DFT results

| Compound | Space group | Theory | Volume per atom [A^3/atom] |
|---|---|---|---|
| Y2W3O12 (yttrium tungsten oxide) | C2/c, #15 | r2SCAN | 13.5 |
| Sc4FeAg | C2/c | r2SCAN | 21.0 |